Calculated properties

[r2SCAN] HfB2 on Si(111): areal energy density of the interface = 1.86 J m-2
[r2SCAN] Ni2Si/AlSb(001): areal energy density of the interface = 0.99 J m-2
[r2SCAN] Rh on CdTe(110): areal energy density of the interface = 0.92 J m-2
[r2SCAN] CoSi2/Si(001), with Hf segregation: areal energy density of the interface = 0.94 J m-2
[r2SCAN] ScSi/BAs(110): areal energy density of the interface = 0.31 J m-2
[r2SCAN] Au2Ga/Si(111): areal energy density of the interface = 0.41 J m-2
[r2SCAN] NiSi on ZnSe(001): areal energy density of the interface = 1.57 J m-2
[r2SCAN] WC/InP(001): areal energy density of the interface = 2.18 J m-2
[r2SCAN] Y5Si3/InAs(110): areal energy density of the interface = -1.12 J m-2
[r2SCAN] Li/diamond(111): areal energy density of the interface = 1.82 J m-2
[r2SCAN] Sc5Sn3 on ZnO(000-1): areal energy density of the interface = -5.07 J m-2
[r2SCAN] V3Si/AlGaN2(10-10): areal energy density of the interface = 1.98 J m-2
[r2SCAN] HfSi2/α-Ga2O3(0001): areal energy density of the interface = -3.04 J m-2
[r2SCAN] TiSi on CdZnTe2(001): areal energy density of the interface = 0.77 J m-2
[r2SCAN] ScSi on Si(110), with segregated Be: areal energy density of the interface = 1.02 J m-2
[r2SCAN] AuCu3/β-Ga2O3(001): areal energy density of the interface = 1.89 J m-2
[r2SCAN] Ni3Si/4H-SiC(0001): areal energy density of the interface = 1.50 J m-2
[r2SCAN] InBi on 4H-SiC(0001): areal energy density of the interface = 2.01 J m-2
[r2SCAN] Ag3Sb/Cd2SeTe(110): areal energy density of the interface = 0.52 J m-2
[r2SCAN] HfGe on 6H-SiC(000-1): areal energy density of the interface = 1.91 J m-2
[r2SCAN] VP/Ge(111): areal energy density of the interface = 1.64 J m-2
[r2SCAN] NiSi2 on H-terminated diamond(110): areal energy density of the interface = 0.36 J m-2
[r2SCAN] TaCo2Ga/AlGaN2(0001): areal energy density of the interface = 2.21 J m-2
[r2SCAN] Pd2As/AlN(10-10): areal energy density of the interface = 2.05 J m-2